When monoclinic Ta3Ru4Ga in C2/m, monoclinic is calculated with PET-MAD-S 1.6 (machine-learned potential) (remark: doubtful), the volume of the conventional unit cell is 245.0 Å³, the number of atoms in the cell is 16 and the volume per atom is 15.31 Å³. When Cu2SiSe3 in Cm is calculated with PET-OMat-S (machine-learned potential), the volume of the conventional unit cell (Z = 2) is 256.1 Å³. We ran r²SCAN+rVV10 on full-Heusler Sr2AuBi and found that its volume of the conventional unit cell is 495.2 Å³ and its number of formula units Z is 4. We ran r²SCAN+rVV10 on monoclinic KLaTi3Bi3Sb2 in C2/m, monoclinic and found that its volume of the conventional unit cell is 1076 Å³ and its number of atoms in the cell is 40. When tetragonal CoAl5 in P4/mmm, tetragonal is calculated with EAM (force field), the volume of the conventional unit cell is 93.95 Å³, the number of formula units Z is 1 and the volume per atom is 15.66 Å³. When monoclinic Mg4Zn2Cd2TeSSe6 in Cm, monoclinic is calculated with PET-OMat-S (machine-learned potential), the volume of the conventional unit cell is 866.6 Å³ and the number of formula units Z is 2. When tetragonal Sc2CrIr9 in P4/mmm, tetragonal is calculated with DFT (PBEsol), the volume of the conventional unit cell is 172.1 Å³, the number of formula units Z is 1 and the volume per atom is 14.34 Å³. We ran hybrid DFT (HSE06) on Mg3STe2 in Imm2 and found that its volume of the conventional unit cell is 354.9 Å³ and its number of formula units Z is 2. We ran DFT (r2SCAN) on tetragonal AgInGeS4 in I-4, tetragonal and found that its volume of the conventional unit cell is 329.6 Å³, its number of atoms in the cell is 14 and its volume per atom is 23.54 Å³. We ran hybrid DFT (HSE06) on cubic CsTaCl6 (cesium hexachlorotantalate) in F-43m, cubic (remark: doubtful) and found that its volume of the conventional unit cell (32 atoms) is 1197 Å³ and its volume per atom is 37.39 Å³. We ran hybrid DFT (HSE06) on W6Mo3Cr3C7N5 in P1 and found that its volume of the conventional unit cell is 229.7 Å³, its number of atoms in the cell is 24 and its volume per atom is 9.569 Å³. We ran r²SCAN+D3(BJ) on tetragonal V3Mo2 in I4/mmm, tetragonal and found that its volume of the conventional unit cell (Z = 2) is 138.4 Å³. When A15 Cr3Pt is calculated with DFT (r2SCAN) (remark: doubtful: a missing or small moment may come from starting with too little spin, or none), the volume of the conventional unit cell (Z = 2) is 99.64 Å³. When trigonal PtCuAl in P-3m1, trigonal is calculated with EAM (force field), the volume of the conventional unit cell (Z = 2) is 81.28 Å³. When Na2TiCl6 in P-31m is calculated with r²SCAN+rVV10, the volume of the conventional unit cell (9 atoms) is 209.5 Å³. We ran DFT (PBEsol) on tetragonal Zn4Se3Te in I-42m, tetragonal and found that its volume of the conventional unit cell is 377.6 Å³, its number of formula units Z is 2 and its volume per atom is 23.60 Å³. We ran DFT-LDA on rhombohedral RuPd2Si4 in R-3m, rhombohedral and found that its volume of the conventional unit cell (hexagonal axes) is 314.2 Å³ and its number of atoms in the cell is 21. When trigonal CdMgSSe in P3m1, trigonal is calculated with PET-MAD-S 1.6 (machine-learned potential), the volume of the conventional unit cell is 102.9 Å³ and the number of atoms in the cell is 4. We ran DFT (r2SCAN) on tetragonal CaPb4Te4Se in I4/m, tetragonal and found that its volume of the conventional unit cell is 669.1 Å³, its number of atoms in the cell is 20 and its volume per atom is 33.46 Å³. When Mg2HgZnS4 in I-42m is calculated with PET-OMat-S+D3(BJ) (machine-learned potential), the volume of the conventional unit cell is 357.2 Å³ and the number of formula units Z is 2. When tetragonal Y2NiMg in P4/mmm, tetragonal is calculated with DFT (PBEsol), the volume of the conventional unit cell is 90.83 Å³ and the number of formula units Z is 1. When tetragonal Pd2CuZn2Al in P4/mmm, tetragonal is calculated with DFT (r2SCAN), the volume of the conventional unit cell (Z = 1) is 81.24 Å³. We ran r²SCAN+SOC on Ti3N in P6322 and found that its volume of the conventional unit cell is 110.2 Å³ and its number of formula units Z is 2. We ran MACE-MPA-0 (machine-learned potential) on monoclinic CoNi3Si4 in Pm, monoclinic and found that its volume of the conventional unit cell is 95.55 Å³, its number of formula units Z is 1 and its volume per atom is 11.94 Å³. When In3Sn2PbSb3 in R3 is calculated with r²SCAN-L, the volume of the conventional unit cell (hexagonal axes, Z = 3) is 818.4 Å³. We ran r²SCAN+rVV10 on orthorhombic BiTeBr (bismuth tellurobromide) in Pnma, orthorhombic and found that its volume of the conventional unit cell is 402.4 Å³ and its number of atoms in the cell is 12. When monoclinic CsRbMg3SiAs4 in P2, monoclinic is calculated with DFT (PBEsol), the volume of the conventional unit cell is 270.5 Å³ and the number of atoms in the cell is 10. We ran DFT (PBE) on Au4PbSnP4 in Amm2 and found that its volume of the conventional unit cell (Z = 2) is 427.6 Å³. We ran SCAN on Al2SiO5 in C2/c and found that its volume of the conventional unit cell is 268.5 Å³ and its number of formula units Z is 4. When orthorhombic Mg3CdS4 in Cmmm, orthorhombic is calculated with TPSS, the volume of the conventional unit cell (16 atoms) is 296.6 Å³ and the volume per atom is 18.54 Å³. When hexagonal CaAs in P-62m, hexagonal is calculated with DFT (r2SCAN), the volume of the conventional unit cell (Z = 6) is 317.9 Å³. When orthorhombic Mg2LuB6 in Cmmm, orthorhombic is calculated with PET-OMat-S (machine-learned potential), the volume of the conventional unit cell is 183.7 Å³ and the number of atoms in the cell is 18.